First-principles data

Q: What does r2SCAN+U give for Mg4VO5 (space group P-3m1)?
A: The unit-cell volume (Z = 3) is 283.5 Å³ and the volume per atom is 9.450 Å³.

Task: estimate the DFT-HSE06 result for WMoAl10 (space group P312).
Answer: unit-cell volume (12 atoms) 181.9 Å³ and volume per atom 15.16 Å³

Task: estimate the DFT-r2SCAN result for MnAlF5 (space group Immm).
Answer: unit-cell volume 170.1 Å³ and number of formula units Z 2

Q: What does MACE-MPA-0 (machine-learned potential) give for CuAu6Al (space group P4/mmm)?
A: The unit-cell volume (Z = 1) is 135.6 Å³ and the volume per atom is 16.95 Å³.

Q: What does PET-OMat-S (machine-learned potential) give for Hf3VWC5 (space group R3m)?
A: The unit-cell volume (hexagonal axes) is 339.8 Å³ and the number of atoms in the cell is 30.

Q: What does DFT-r2SCAN give for Ta2AuZn (space group P4mm)?
A: The unit-cell volume is 66.88 Å³ and the number of formula units Z is 1.

Q: What does MACE-MPA-0 (machine-learned potential) give for Pt2PdNiSi4 (space group Pm)?
A: The unit-cell volume (8 atoms) is 115.2 Å³.

Q: What does DFT-r2SCAN give for Zn2PbSe4 (space group I-42m)?
A: The unit-cell volume is 367.3 Å³ and the number of formula units Z is 2.